We ran r2SCAN+SOC on CaGa2Te4 in I-4 and found that its valence spin splitting is 220 meV, its valence spin splitting coefficient α is 0.45 eV Å, its conduction spin splitting is 4 meV and its conduction spin splitting coefficient α is 0.14 eV Å.